First-principles data

| Compound | Symmetry | Functional | Result |
|---|---|---|---|
| NaSr3Be3(BO3)3F4 | R3m | DFT (r2SCAN) | elastic constant C11 134 GPa; elastic constant C12 64.7 GPa; elastic constant C13 53.7 GPa; elastic constant C33 132 GPa; elastic constant C44 30.8 GPa; elastic constant C14 13.7 GPa |
| Tl2ZnI4 | P21 | r2SCAN+rVV10 | elastic constant C46 -0.6 GPa |